Simulation summary

| formula | space group | theory | result |
|---|---|---|---|
| YIrC2 | Amm2 | GGA-PBE | cell volume V (8 atoms) 109.6 Å³ |
| cubic antiperovskite Ca3SnO | - | PBEsol+D3 | cell volume V 106.8 Å³; number of atoms in the cell 5 |
| Hf3TiRu2 | P4/mmm | r²SCAN | cell volume V 107.2 Å³; number of atoms in the cell 6 |
| Pb2TiSnO6 | P4/mmm | SevenNet-0 (machine-learned potential) | cell volume V (10 atoms) 133.1 Å³ |